First-principles data

r²SCAN+SOC run on CuAu-ordered GaAlAs2, positive charge carriers (holes) finished: thermoelectric power (TEP) at 900 K with doping of 1e+18 per cubic centimetre = 659 uV/K, thermoelectric power (TEP) at 900 K with doping of 1e+19 per cubic centimetre = 462 uV/K, thermoelectric power (TEP) at 900 K with doping of 1e+20 per cubic centimetre = 272 uV/K, thermoelectric power (TEP) at 900 K with doping of 1e+21 per cubic centimetre = 121 uV/K
DFT (r2SCAN) run on tetragonal Hf5AlSn2 in I4/mcm, tin-119 Mössbauer spectra finished: isomer shift (IS) at the Sn site relative to CaSnO3 or SnO2 = 1.59 mm/s, ΔEQ(Sn) = -1.15 mm/s, zz component of the Sn electric-field-gradient tensor in its principal axis system = 12.2 ×10²¹ V/m², asymmetry parameter of the electric field gradient at Sn = 0.92
DFT (r2SCAN) run on orthorhombic PdSbAs in Pmn21, +1.6% biaxial strain in the (001) plane finished: a-axis length = 4.014 Å, unit cell dimension b = 5.203 Å, c lattice constant = 6.264 Å, calculated density = 7.695 g/cm³, mean nearest-neighbour distance = 2.559 Å, shortest bond length from Pd to its first coordination sphere = 2.515 Å
DFT (r2SCAN) run on Sc5Co4Ga in P4/mmm (remark: metallic, and in good metals electrons carry most of the heat) finished: B/G = 1.50, longitudinal sound velocity vL = 5.76 km s⁻¹, speed of sound (transverse waves) = 3.42 km s⁻¹, mean sound velocity vm = 3.78 km s⁻¹, Debye characteristic temperature = 445 K, minimum lattice thermal conductivity = 1.1 W/(m K)
r²SCAN+U run on monoclinic Y2AlCrO6 in P21/c finished: number of electrons in occupied 2p states per O atom = 5.0, barycentre of the filled part of the O 2p band referenced to the valence band edge Ev = -3.17 eV
DFT (r2SCAN) run on monoclinic Rb2TaF2Br4 in C2/m finished: density of states within about 0.4 eV of the Fermi energy = 0.293 states/eV per atom
DFT (r2SCAN) run on HfPd9Sn2 in P4/mmm finished: mean atomic volume = 15.9 Å³ per atom
r²SCAN+U run on MgNi2O4 in I41/a, at 300 K finished: cubic anharmonicity of the forces at classical thermal amplitudes as a percentage of the harmonic term = 15, percent 4-phonon contribution to τ⁻¹ of heat-carrying phonons = 2, coherence contribution to lattice thermal conductivity in percent = 2
DFT (r2SCAN) run on Ca2Rh3PdSb4 in P-4m2 finished: Bader volume averaged over Ca sites = 14.7 Å³, Bader volume averaged over Rh sites = 22.6 Å³, Bader volume averaged over Pd sites = 21.5 Å³, Bader volume averaged over Sb sites = 24.4 Å³
DFT-PBEsol run on Hf5Te4 in I4/m, Ir substituting for Hf (13-fold site), 1 in 15 finished: density of states within about 0.4 eV of the Fermi energy = 0.595 states/eV per atom
PET-OMAD-S (machine-learned potential) run on rhombohedral Y2SnS in R-3m finished: bulk modulus B0 = 76 GPa
DFT (r2SCAN) run on triclinic ZnGa2Al3 in P-1 finished: shear modulus μ = 17.2 GPa, Young modulus = 48.2 GPa, Poisson's ratio ν = 0.40, calculated density = 4.91 g/cm³, bulk modulus of elasticity = 77.5 GPa, AU = 0.22
DFT (r2SCAN) run on rhombohedral barium hexafluorostannate in R-3 finished: phonon cutoff frequency = 602 1/cm, ωLO,max at Γ = 602 1/cm, mean vibrational frequency = 257 1/cm, Debye temp. (from avg. phonon frequency) = 493 K, largest frequency gap in the phonon band structure = 141 1/cm, zero-point vibrational energy (ZPVE) = 47.8 meV/atom
DFT (r2SCAN) run on Ba dissolved in Cu at 800 K finished: grain boundary segregation free energy = -2.24 eV, strongest segregation energy = -2.83 eV, solute-induced volume change ΔV per solute atom = 25.4 Å³
DFT (r2SCAN) run on monoclinic HfTiRh2Bi2 in Pm finished: hole mass 21° off the a-axis = 0.66 m_0, b-axis hole effective mass = 0.68 m_0, [101] hole mass = 0.68 m_0
N12 run on Ga2NAs in P3m1, +1.5% biaxial strain in the (11-20) plane finished: lowest optical-branch frequency at the BZ center (negative for an imaginary mode) = 53.05 1/cm
r²SCAN+rVV10 run on Cs4KAt5 in I4/mmm finished: mean atomic volume = 57.6 Å³ per atom
DFT (r2SCAN) run on orthorhombic dichromium carbide in Pnnm (remark: The state that began with all its spins parallel has lost its moments, and lies 76 meV per spin above this order in r2SCAN, which is far less than parallel spins do in the model. So its spins don't follow the model, and none of these values can be relied on) finished: critical temperature for antiferromagnetic order = 1070 K, magnetic transition temperature from mean-field theory (MFT) = 1520 K, Curie–Weiss temperature = -1450 K, energy width of the spin-wave spectrum = 449 meV, spin-wave velocity along the fastest direction = 110 km s⁻¹, velocity of the slowest spin waves = 73 km s⁻¹
DFT (r2SCAN) run on hexagonal Y3Mg3Pd2Au in P-62m finished: elastic constant C11 = 95.6 GPa, elastic constant C12 = 64.3 GPa, elastic constant C13 = 68.3 GPa, elastic constant C33 = 90.8 GPa, elastic constant C44 = 26.7 GPa
r²SCAN+rVV10 run on orthorhombic AgMg2ScSe4 in Cmmm finished: net magnetization = 0.00 μB/atom
DFT (r2SCAN) run on ScAsO3 in R3m, at 300 K finished: lattice thermal conductivity κL = 12 W/(m K), isotopically pure lattice thermal conductivity = 12 W/(m K), phonon thermal conductivity for a grain size of 100 nm = 6.2 W/(m K), thermal diffusivity of the lattice = 5.6 mm²/s, isochoric heat capacity Cv = 2.18 MJ/(m³ K), specific-heat-weighted anharmonic phonon linewidth in percent of frequency = 2.0
DFT (r2SCAN) run on cubic MnRuIrAl in F-43m finished: Fermi-level density of states g(EF) in the presence of SOC = 0.49 per eV per atom, atomization energy per atom with SOC = 5.48 eV per atom
DFT (r2SCAN) run on tetragonal Sc5Rh4Si10 in P4/mbm finished: plasma frequency ωp = 2.98 eV, root-mean-square Fermi velocity = 3.64 ×10⁵ m/s, ρ·λ = 22.1 ×10⁻¹⁶ Ω m², min. plasma freq. = 1.94 eV, largest intraband plasma frequency = 4.36 eV, ρ0λ along the best axis = 10.9 ×10⁻¹⁶ Ω m²
DFT (r2SCAN) run on hexagonal BaGeSi3O9 in P-6c2 finished: bulk modulus B0 = 136 GPa
DFT (r2SCAN) run on cubic Ni2TiIn in Fm-3m finished: vibrational free energy at 50 K = 29 meV/atom, vibrational free energy at 100 K = 25 meV/atom, vibrational free energy at 200 K = 5 meV/atom, vibrational free energy at 298 K = -25 meV/atom, vibrational free energy at 600 K = -163 meV/atom, vibrational free energy at 1000 K = -404 meV/atom
DFT (r2SCAN) run on tetragonal Ti5NiZn4 in P4/mmm finished: elastic constant C11 = 187 GPa, elastic constant C12 = 60.4 GPa, elastic constant C13 = 108 GPa, elastic constant C33 = 159 GPa, elastic constant C44 = 101 GPa, elastic constant C66 = 46.7 GPa
DFT (r2SCAN) run on Ni2MnTe3 in P21/m finished: mean atomic volume = 23.4 Å³ per atom
r²SCAN+rVV10 run on amorphous 68.2SiO2–17.6Nb2O5–8.2ZrO2–5.9TiO2 (mol%) (remark: a learned potential made the glass) finished: harmonic heat capacity at 100 K = 0.227 J g⁻¹ K⁻¹, harmonic heat capacity at 150 K = 0.348 J g⁻¹ K⁻¹, harmonic heat capacity at 200 K = 0.446 J g⁻¹ K⁻¹, harmonic heat capacity at 250 K = 0.524 J g⁻¹ K⁻¹, harmonic heat capacity at room temperature = 0.588 J g⁻¹ K⁻¹, harmonic heat capacity at 400 K = 0.680 J g⁻¹ K⁻¹
DFT (r2SCAN) run on monoclinic Yb2LuBiO6 in P21/c finished: Bader volume averaged over Yb sites = 13.1 Å³, Bader volume averaged over Lu sites = 11.7 Å³, Bader volume averaged over Bi sites = 17.8 Å³, Bader volume averaged over O sites = 14.3 Å³
DFT (r2SCAN) run on orthorhombic Sc2AuSi in Amm2 finished: intensity reflection coefficient at 450 nm = 41 %, intensity reflection coefficient at 550 nm = 55 %, intensity reflection coefficient at 633 nm = 52 %, intensity reflection coefficient at 650 nm = 51 %
r²SCAN+rVV10 run on triclinic C17H11NdO11 in P-1 finished: shear modulus μ = 12.0 GPa, Young modulus = 30.3 GPa, Poisson's ratio ν = 0.26, calculated density = 2.27 g/cm³, bulk modulus of elasticity = 14.9 GPa, AU = 9.2
DFT (r2SCAN) run on YSi in Cmcm finished: calculated Eg = 0.00 eV